Calculated properties

compound & space group & functional & result \\
\hline
CaVO$_{3}$F & Pnma, orthorhombic & r²SCAN & volume of the unit cell (Z = 4) 282.2 Å³ \\
Cu$_{2}$MnAl Heusler alloy & - & HSEsol & volume of the unit cell 210.1 Å³; number of formula units Z 4 \\
YCm4N5 & I4/m & r²SCAN & volume of the unit cell 314.2 Å³; number of atoms in the cell 20 \\
HfZrSi$_{2}$S$_{2}$ & Imma, orthorhombic & PBE & volume of the unit cell 407.1 Å³; number of formula units Z 4 \\